crystal, space group, method, result
orthorhombic Hg(HF2)2, Fddd, r2SCAN, hole eff. mass (b direction) 5.6 m0; hole effective mass along the a axis 9.7 m0; hole effective mass along the c axis 12 m0
trigonal RbCdSbBr6, P312, r²SCAN+rVV10, hole effective mass in the ab plane 13 m0; hole effective mass along the c axis 6.5 m0